## Ir-Rh-Co-Ni compound Ir2RhCo4Ni (space group P4/mmm)
DFT-PBEsol results
remark: doubtful
magnetocrystalline anisotropy energy E_MCA (positive favors an easy axis): -0.474 meV per atom
MAE density (easy axis if positive): -6.528 MJ/m³